We ran HSE06 on CsRb2U2O7 in Cmcm and found that its computed VBM–CBM gap is 3.0 eV.
When P_N in platinum pernitride (PtN2) in Pa-3 (μi fixed by the host's decomposition phases) is calculated with r2SCAN with HSE06 band edges, the formation energy at the VBM for charge state 0 is 1.28 eV.